crystal & space group & case & method & remark & result \\
\hline
La$_{13}$Ga$_{2}$ & No. 2 & (131) slab & r2SCAN & - & surface energy 0.74 J/m2 \\
Ir$_{2}$AgAuSn$_{8}$ & No. 139 & sheared by +6.75% between the [001] and [100] axes & r2SCAN & - & mean distance to the nearest neighbour 2.766 Å; shortest distance from Au to its first shell of neighbours 2.826 Å; longest distance from Au to its first shell of neighbours 2.935 Å \\
ZnTe (zinc telluride) & - & Te-site N paired with Te-site P & HSE06 & - & binding energy (positive if they attract) (N_Te(-1) + P_Te(-1) → N_Te–P_Te(-2)) -0.42 eV \\
Sc$_{5}$ZrRh$_{6}$ & No. 65 & - & r2SCAN & metallic, and in good metals electrons carry most of the heat & bulk over shear modulus 3.33; longitudinal sound speed 5.28 km/s; transverse sound speed 2.45 km/s; mean sound speed 2.76 km/s; Debye temperature 320 K; minimum lattice thermal conductivity 0.86 W/(m K) \\
MoMnIrSi & No. 216 & - & r2SCAN & - & log moment slope with log volume 1.75; hydrostatic bulk modulus 237 GPa \\
KClO$_{4}$ (perchlorate of potash) & No. 62 & - & r2SCAN & - & elastic constant (C44) 6.2 GPa; elastic constant (C55) 12.2 GPa; elastic constant (C66) 11.8 GPa \\
CaPt$_{2}$Ga$_{2}$ & No. 139 & - & r2SCAN & - & unscreened plasma energy of free electrons 4.73 eV; least unscreened plasma energy over polarisations 4.22 eV; lowest plasmon 3.09 eV; width of clear window above plasmon 0.00 eV; plasmonic quality −ε1/ε2 at 633 nm 0.50; sunlight absorbed by an opaque piece 36 % \\
Mg2SeS & P-4m2 & holes & HSE06 + SOC & - & Seebeck coefficient at 600 K (doping 1e+18 per cm³) 758 μV/K; Seebeck coefficient at 600 K (doping 1e+19 per cm³) 560 μV/K; Seebeck coefficient at 600 K (doping 1e+20 per cm³) 367 μV/K; Seebeck coefficient at 600 K (doping 1e+21 per cm³) 191 μV/K \\
Cs2SnCl4 & I4/mmm & (101) surface & r2SCAN+rVV10 & - & surface energy 0.17 J/m2 \\
Fe$_{0.77}$P$_{0.18}$Cr$_{0.05}$ glass & - & - & r2SCAN & a learned potential made the glass & density 7.09 g/cm³ \\
Dy2CuB8O16 & P21/c & - & r2SCAN & 4f levels left out & calculated least direct gap 1.84 eV \\
SrLa$_{2}$Au & No. 99 & - & r2SCAN & - & permittivity at 633 nm (ε1) -9.8; permittivity at 633 nm (ε2) 17 \\
NiMn$_{2}$Se$_{4}$ & No. 12 & - & r2SCAN & - & states at the Fermi level 0.32 per eV per atom \\
NaTlAg2Te2 & P-3m1 & - & r2SCAN+rVV10 shifted to the HSE06 gap & - & refractive index at long wavelengths 3.17; electronic permittivity 10.0; refractive index at 589 nm 3.47; birefringence at long wavelengths 0.449; birefringence at 589 nm 0.266; onset of direct absorption at 1 per μm 1.09 eV \\
Y$_{4}$CuSn$_{8}$ & No. 25 & - & r2SCAN & - & resistivity times mean free path along worst axis 62.7 ×10⁻¹⁶ Ω m² \\
Ru$_{5}$Co$_{3}$PtNi & No. 99 & - & PBEsol & doubtful & density of states within about 0.2 eV of the Fermi level 1.289 states/eV per atom; spin polarisation near the Fermi level -4.74 % \\
Ba$_{5}$Sr$_{4}$In$_{4}$ & No. 87 & (110) slab, outermost layer Ba, subsurface In and, on the other side, outermost layer Sr, subsurface In & r2SCAN & - & mean surface energy 0.47 J/m²; mean tensile surface stress averaged over directions 0.1 N/m \\
Sr$_{7}$CaPt$_{2}$O$_{12}$ & No. 155 & - & r2SCAN & - & rms displacement at 298 K (O, c) 0.078 Å; rms displacement at 298 K (O, perpendicular to c) 0.086 Å \\
Ba3MnSb2O9 & C2/c & - & r2SCAN+U & - & energy of formation -2.48 eV/atom \\
Y$_{4}$Pd$_{2}$Ag & No. 166 & - & r2SCAN & - & permittivity at 633 nm (ε1) -4.2; permittivity at 633 nm (ε2) 7.7 \\
HgCdTe2 & I-42d & holes & HSE06 + SOC & - & highest power factor over relaxation time (300 K) 5.1 ×10¹⁰ W/(m K² s); highest power factor over relaxation time (600 K) 14 ×10¹⁰ W/(m K² s); highest power factor over relaxation time (900 K) 28 ×10¹⁰ W/(m K² s) \\
SrCa$_{2}$Ag$_{2}$Al$_{7}$ & No. 166 & - & r2SCAN & - & wavelength (dip in reflectance) 400 nm; reflectance (dip in reflectance) 53 % \\
NiGaF$_{6}$ & No. 148 & calculated at 600 K & r2SCAN+U & - & lattice thermal conductivity (a) 4.7 W/(m K); lattice thermal conductivity (b) 4.7 W/(m K); lattice thermal conductivity (c) 6.6 W/(m K) \\
Y$_{2}$SiO$_{5}$ (yttrium oxyorthosilicate) & No. 14 & Y-site Mg, crystallographic site 4e, x/a = 0.03, y/b = 0.13, z/c = 0.23 & r2SCAN with HSE06 band edges & further charges may be stable & emission width at 300 K (electron capture at charge 0) 0.83 eV \\
C$_{16}$H$_{12}$FIO$_{2}$S & No. 2 & - & r2SCAN+rVV10 & - & field gradient Vzz (S) -19.6 ×10²¹ V/m²; field gradient's asymmetry (S) 0.17; quadrupole coupling size (S) 32.9 MHz; highest NQR line (S) 16.5 MHz; field gradient Vzz (I) 106 ×10²¹ V/m²; field gradient's asymmetry (I) 0.09 \\
Na3Gd(BO3)2 & P21/c & - & r2SCAN & - & mean Bader basin volume (Na) 8.5 Å³; mean Bader basin volume (Gd) 14.1 Å³; mean Bader basin volume (B) 1.8 Å³; mean Bader basin volume (O) 16.5 Å³ \\
CoAgCu$_{2}$ & No. 25 & - & SevenNet-0 (machine-learned potential) & - & volume 13.1 Å³/atom \\
ordered CdTe$_{0.25}$Se$_{0.75}$ & No. 160 & - & r2SCAN+rVV10 & - & lattice thermal conductivity in its best direction at 300 K by the Boltzmann equation in r2SCAN 3.57 W/(m K) \\
Li$_{2}$Ca$_{2}$P$_{6}$O$_{18}$·8H$_{2}$O & No. 2 & - & r2SCAN & - & elastic constant (C44) 21.3 GPa; elastic constant (C55) 19.9 GPa; elastic constant (C66) 17.8 GPa; elastic constant (C14) 5.0 GPa; elastic constant (C15) -1.6 GPa; elastic constant (C16) -0.8 GPa \\
Pd$_{5}$GaAs & No. 123 & valence-band holes & r2SCAN + SOC & The undoped crystal's own electrons and holes change the coefficient by 10 μV/K or more up to 10²⁰ per cm³ at 300 K, up to 10²¹ at 600 K and up to 10²¹ at 900 K, and the second set's often at heavier doping and lower temperature too. Those values hang on the overlap, and on giving electrons and holes the same relaxation time. r2SCAN can close a real gap & Seebeck coefficient at 300 K (doping 1e+18 per cm³) 3 μV/K; Seebeck coefficient at 300 K (doping 1e+19 per cm³) 3 μV/K; Seebeck coefficient at 300 K (doping 1e+20 per cm³) 4 μV/K; Seebeck coefficient at 300 K (doping 1e+21 per cm³) 7 μV/K \\
SrCaFeO$_{4}$ & No. 107 & - & r2SCAN+U & - & states at the Fermi level 0.087 per eV per atom \\
Ba$_{2}$InRhO$_{6}$ & No. 225 & - & r2SCAN & - & reflectance (450 nm) 17 %; reflectance (550 nm) 19 %; reflectance (633 nm) 23 %; reflectance (650 nm) 24 % \\